DFT results

HfZrAs2 in P63mc by DFT-r2SCAN => states at the Fermi level per eV per atom of its element (Hf 5d) 0.48, states at the Fermi level per eV per atom of its element (Zr 4d) 0.63, states at the Fermi level per eV per atom of its element (As 4s) 0.003, states at the Fermi level per eV per atom of its element (As 4p) 0.045